{"formula": "monoclinic Ti₄Co₂Ga₅", "sg": "P2/m", "xc": "r2SCAN", "states at the Fermi level per eV per atom of its element (Ti 3d)": 0.59, "states at the Fermi level per eV per atom of its element (Co 3d)": 0.33, "states at the Fermi level per eV per atom of its element (Ga 4s)": 0.016, "states at the Fermi level per eV per atom of its element (Ga 4p)": 0.15}
{"formula": "LiSnN", "sg": "P63mc", "xc": "PBEsol", "lowest optical phonon at the zone centre (negative if imaginary) [cm⁻¹]": 28.06, "mean lattice thermal conductivity at 300 K [W/(m K)]": 6.549, "lattice thermal conductivity across the c axis at 300 K [W/(m K)]": 8.261, "lattice thermal conductivity along the c axis at 300 K [W/(m K)]": 3.124, "mean lattice thermal conductivity at 300 K with a single isotope of each element [W/(m K)]": 6.655}
{"formula": "monoclinic CuMnSnTe₃", "sg": "P2₁/m", "xc": "HSE06", "theoretical band gap [eV]": 0.00}
{"formula": "TaSnSSe3", "sg": "Pm", "case": "sheet, 2 layers", "xc": "r²SCAN+rVV10", "density of states within about 0.2 eV of the Fermi level [states/eV per atom]": 0.390}
{"formula": "NiPd5Cu2", "sg": "Pbam", "xc": "r2SCAN", "magnetisation [T]": 0.21, "spin polarisation at Fermi level [%]": -23}
{"formula": "monoclinic Cd₃ZnTe₂Se₂", "sg": "C2", "xc": "HSE06", "remark": "doubtful: it includes the strain energy of another functional's geometry", "energy of mixing from Cd3ZnTe4 and Cd3ZnSe4 in the I-42m structure [meV/atom]": 9.075}
{"formula": "tetragonal Zr₂Rh₁₂AlGa", "sg": "I4/mmm", "xc": "PBEsol", "volume [Å³ per atom]": 14.3}
{"formula": "monoclinic LiHf₃O₆", "sg": "Cm", "xc": "r2SCAN", "volume [Å³ per atom]": 12.1}
{"formula": "cubic Sr₆GeO₈", "sg": "Fm-3m", "case": "hole carriers", "xc": "r²SCAN + spin-orbit coupling", "Seebeck coefficient at 300 K (doping 1e+18 per cm³) [μV/K]": 719, "Seebeck coefficient at 300 K (doping 1e+19 per cm³) [μV/K]": 521, "Seebeck coefficient at 300 K (doping 1e+20 per cm³) [μV/K]": 322, "Seebeck coefficient at 300 K (doping 1e+21 per cm³) [μV/K]": 128}
{"formula": "GaGe", "sg": "F-43m", "case": "on the lattice of SnGe", "xc": "PET-OMat-S (machine-learned potential)", "remark": "without LO-TO splitting", "highest zone-center phonon frequency [cm⁻¹]": 102}
{"formula": "orthorhombic Ag₃SbS₄", "sg": "Pmn2₁", "case": "electrons as charge carriers", "xc": "HSE06 + spin-orbit coupling", "highest power factor over relaxation time (300 K) [×10¹⁰ W/(m K² s)]": 1.6, "highest power factor over relaxation time (600 K) [×10¹⁰ W/(m K² s)]": 4.4, "highest power factor over relaxation time (900 K) [×10¹⁰ W/(m K² s)]": 7.6}
{"formula": "CdGa2SiAs4", "sg": "I-42m", "xc": "r²SCAN-L", "volume [Å³ per atom]": 23.6}
{"formula": "P-3m1 PdTe2(0001) on P-3m1 CaMg2N2(10-11), fit 4", "xc": "r²SCAN+rVV10 with HSE06 band edges", "remark": "this method failed a lab check: a barrier's change between two metals on one substrate", "electron barrier [eV]": 2.64, "hole barrier [eV]": 0.666}
{"formula": "Pd3AuSb", "sg": "C2/c", "case": "121Sb Mössbauer spectrum", "xc": "r2SCAN", "isomer shift against InSb (Sb) [mm/s]": 0.47, "quadrupole coupling (Sb) [mm/s]": -1.62, "field gradient Vzz (Sb) [×10²¹ V/m²]": 3.70, "field gradient's asymmetry (Sb)": 0.68}
{"formula": "orthorhombic Ga₄As₃Bi", "sg": "Amm2", "xc": "AM05", "volume [Å³ per atom]": 25.0}
{"formula": "tetragonal HfZn₂Ga", "sg": "P4/mmm", "xc": "r2SCAN", "colour CIELAB (L*)": 77, "colour CIELAB (a*)": -5, "colour CIELAB (b*)": -3, "colour CIELAB (C*)": 6}
{"formula": "rhombohedral CdAlSbTe", "sg": "R3m", "xc": "r²SCAN+rVV10", "formation energy [eV per atom]": -0.36}
{"formula": "triclinic KNa₂P₃O₉(010)", "sg": "P-1", "case": "half a layer of O termination above K, half a layer of O and P, from the bulk band edges", "xc": "r2SCAN", "surface electron affinity [eV]": 1.46}
{"formula": "monoclinic Mg₄TaPN₆", "sg": "Cm", "xc": "PET-OMAD-S (machine-learned potential)", "lowest optical phonon at the zone centre (negative if imaginary) [cm⁻¹]": 160.5}
{"formula": "monoclinic SrYAuTe₃", "sg": "P2₁/m", "case": "electrons as charge carriers", "xc": "r²SCAN + spin-orbit coupling", "remark": "The undoped crystal's own electrons and holes change the coefficient by 10 μV/K or more up to 10¹⁸ per cm³ at 600 K and up to 10¹⁹ at 900 K, and the second set's often at heavier doping and lower temperature too. Those values hang on the gap, and on giving electrons and holes the same relaxation time. r2SCAN usually makes a gap too narrow. HSE06 gives these bands a gap of 0.79 eV", "highest power factor over relaxation time (300 K) [×10¹⁰ W/(m K² s)]": 3.5, "highest power factor over relaxation time (600 K) [×10¹⁰ W/(m K² s)]": 10, "highest power factor over relaxation time (900 K) [×10¹⁰ W/(m K² s)]": 18}
{"formula": "HfRh", "sg": "P4/mmm", "xc": "PBEsol", "lowest optical phonon at the zone centre (negative if imaginary) [cm⁻¹]": 146.2}
{"formula": "NbWS2Te2", "sg": "Cm", "xc": "PET-OMat-S (machine-learned potential)", "remark": "doubtful: it includes the strain energy of another functional's geometry", "formation energy [eV per atom]": -0.60}
{"formula": "triclinic C₃₀H₄₄P₂PtS₂", "sg": "P-1", "xc": "r²SCAN+rVV10", "electron mass (along a) [m_e]": 1.6}
{"formula": "hexagonal TlNpO₂(CO₃)", "sg": "P6₃/mmc", "xc": "r2SCAN", "sizes of spin moments (with spin-orbit coupling, Np) [μB]": 1.49}
{"formula": "orthorhombic RbCuBeSe₂", "sg": "Cmme", "xc": "r2SCAN", "energy above hull [meV/atom]": 45, "cohesive energy [eV/atom]": 3.54, "density [g/cm³]": 4.40}
{"formula": "ScRhP", "sg": "Pnma", "xc": "r2SCAN", "net magnetic moment [μB per atom]": 0.00}
{"formula": "monoclinic HgFeBrF₄", "sg": "C2/m", "xc": "r²SCAN+U+rVV10", "energy above hull [meV/atom]": 133, "density [g/cm³]": 5.21, "formation energy with spin-orbit coupling [eV/atom]": -1.835}
{"formula": "hexagonal CsRb₄NaBi₂", "sg": "P-6m2", "xc": "HSE06", "theoretical band gap [eV]": 0.00}
{"formula": "orthorhombic PrAgAs₂", "sg": "Pnma", "xc": "r2SCAN", "resistivity times mean free path along worst axis [×10⁻¹⁶ Ω m²]": 578}
{"formula": "orthorhombic K₂PtO₂", "sg": "Immm", "xc": "r2SCAN", "hole mass (along a) [m_e]": 0.82, "hole mass (along b) [m_e]": 4.6}
{"formula": "monoclinic Rb₃GeS₃", "sg": "C2/m", "xc": "HSE06", "theoretical least direct gap [eV]": 3.41, "theoretical band gap with spin-orbit coupling [eV]": 3.35}
{"formula": "ZnSn2", "sg": "C2/m", "xc": "PET-OMat-S (machine-learned potential)", "remark": "doubtful: it relaxed to a cell whose proportions differ from the given one's by over 8%", "volume [Å³ per atom]": 24.6}